Simulation summary

Calculations on conduction electrons in CuInSiTe4 (I-4) with r2SCAN + spin-orbit coupling (remark: The undoped crystal's own electrons and holes change the coefficient by 10 μV/K or more up to 10¹⁸ per cm³ at 900 K, and the second set's often at heavier doping and lower temperature too. Those values hang on the gap, and on giving electrons and holes the same relaxation time. r2SCAN usually makes a gap too narrow. HSE06 gives these bands a gap of 1.51 eV) yield a thermopower S with 1e+18 carriers/cm³ at 900 K of -664 uV/K, a thermopower S with 1e+19 carriers/cm³ at 900 K of -497 uV/K, a thermopower S with 1e+20 carriers/cm³ at 900 K of -303 uV/K and a thermopower S with 1e+21 carriers/cm³ at 900 K of -136 uV/K.
Calculations on hole-type charge carriers in yttrium pyrogermanate (C2/m) with HSE06 + spin-orbit coupling yield a thermopower S with 1e+18 carriers/cm³ at 900 K of 835 uV/K, a thermopower S with 1e+19 carriers/cm³ at 900 K of 637 uV/K, a thermopower S with 1e+20 carriers/cm³ at 900 K of 439 uV/K and a thermopower S with 1e+21 carriers/cm³ at 900 K of 244 uV/K.
Calculations on electrons in CaBi2O6 (P-31m) with HSE06 + spin-orbit coupling yield a thermopower S with 1e+18 carriers/cm³ at 900 K of -517 uV/K, a thermopower S with 1e+19 carriers/cm³ at 900 K of -321 uV/K and a thermopower S with 1e+20 carriers/cm³ at 900 K of -144 uV/K.
Calculations on hole-type charge carriers in In2SiS3 (P-1) with HSE06 + spin-orbit coupling yield a thermopower S with 1e+18 carriers/cm³ at 900 K of 685 uV/K, a thermopower S with 1e+19 carriers/cm³ at 900 K of 487 uV/K, a thermopower S with 1e+20 carriers/cm³ at 900 K of 292 uV/K and a thermopower S with 1e+21 carriers/cm³ at 900 K of 113 uV/K.
Calculations on hole-type charge carriers in K3Cu3P2 (R-3m) with r2SCAN + spin-orbit coupling (remark: The undoped crystal's own electrons and holes change the coefficient by 10 μV/K or more up to 10¹⁸ per cm³ at 900 K, and the second set's often at heavier doping and lower temperature too. Those values hang on the gap, and on giving electrons and holes the same relaxation time. r2SCAN usually makes a gap too narrow. HSE06 gives these bands a gap of 2.08 eV) yield a thermopower S with 1e+18 carriers/cm³ at 900 K of 775 uV/K, a thermopower S with 1e+19 carriers/cm³ at 900 K of 591 uV/K, a thermopower S with 1e+20 carriers/cm³ at 900 K of 394 uV/K and a thermopower S with 1e+21 carriers/cm³ at 900 K of 201 uV/K.
With r2SCAN + spin-orbit coupling, we obtain for conduction electrons in Bi3GaO6 (Cmc21) a thermopower S with 1e+18 carriers/cm³ at 900 K of -690 uV/K, a thermopower S with 1e+19 carriers/cm³ at 900 K of -492 uV/K, a thermopower S with 1e+20 carriers/cm³ at 900 K of -296 uV/K and a thermopower S with 1e+21 carriers/cm³ at 900 K of -116 uV/K.
Calculations on conduction electrons in BaGaAsO (P63mc) with r2SCAN + spin-orbit coupling yield a thermopower S with 1e+18 carriers/cm³ at 900 K of -491 uV/K, a thermopower S with 1e+19 carriers/cm³ at 900 K of -294 uV/K and a thermopower S with 1e+20 carriers/cm³ at 900 K of -107 uV/K.
With HSE06 + spin-orbit coupling, we obtain for conduction electrons in Ag2MgSnTe4 (I-42m) a thermopower S with 1e+18 carriers/cm³ at 900 K of -376 uV/K, a thermopower S with 1e+19 carriers/cm³ at 900 K of -318 uV/K, a thermopower S with 1e+20 carriers/cm³ at 900 K of -179 uV/K and a thermopower S with 1e+21 carriers/cm³ at 900 K of -75 uV/K.